CuTaSe2 (No. 186) was studied in DFT (r2SCAN), where its unit cell volume equals 149.0 Å³ and its number of atoms in the cell equals 8. Cu3In2Ga3P2S6 (No. 115) was studied in r2SCAN+rVV10, where its unit cell volume (Z = 1) equals 321.3 Å³ and its volume per atom equals 20.08 Å³. Ge2SnS2Se (No. 156) was studied in DFT (LDA), where its unit cell volume equals 125.6 Å³ and its number of formula units Z equals 1. vanadium dioxide (No. 2) was studied in r2SCAN+U, where its unit cell volume equals 137.0 Å³ and its number of atoms in the cell equals 12.